Calculated properties

With HSE06+D3(BJ), we obtain for WTa2S5Te (Cm) a unit cell volume of 341.9 Å³, a number of formula units Z of 2 and a volume per atom of 19.00 Å³.
With PET-MAD-S 1.6+D3(BJ) (machine-learned potential), we obtain for AgCuAl2S4 (I-42m) a unit-cell volume of 310.3 Å³, a number of atoms in the cell of 16 and a volume per atom of 19.39 Å³.
Calculations on Rb3Na2As4 (C2/m) with r2SCAN+rVV10 yield a cell volume (18 atoms) of 564.5 Å³ and a volume per atom of 31.36 Å³.
With r2SCAN meta-GGA, we obtain for NiGeTe (Pca2_1) a cell volume (12 atoms) of 223.2 Å³ and a volume per atom of 18.60 Å³.
Calculations on orthorhombic perovskite barium titanate with r2SCAN meta-GGA yield a cell volume (Z = 2) of 130.2 Å³.
With HSE06 hybrid DFT, we obtain for PtTiO4 (Cmmm) a conventional cell volume of 126.2 Å³ and a number of atoms in the cell of 12.
Calculations on ZrMn6Al3As3 (P-6m2) with GGA-PBEsol yield a unit cell volume of 178.8 Å³ and a number of atoms in the cell of 13.
With SevenNet-l3i5+D3(BJ) (machine-learned potential), we obtain for CdGa2HfO6 (P-3m1) a cell volume V of 119.3 Å³ and a number of formula units Z of 1.
Calculations on InGaS2 (R3m) with PBE+D3(BJ) yield a unit cell volume (hexagonal axes) of 284.0 Å³ and a number of formula units Z of 3.
Calculations on Cu2InAlSe4 (Fmm2) with PET-OMat-S (machine-learned potential) yield a volume of the unit cell of 757.2 Å³, a number of atoms in the cell of 32 and a volume per atom of 23.66 Å³.
Calculations on K2PdH6 (Fm-3m) with r2SCAN meta-GGA yield a unit cell volume of 537.8 Å³ and a number of formula units Z of 4.
With r2SCAN+rVV10, we obtain for β-sodium gallate a volume of the conventional unit cell of 206.9 Å³, a number of atoms in the cell of 16 and a volume per atom of 12.93 Å³.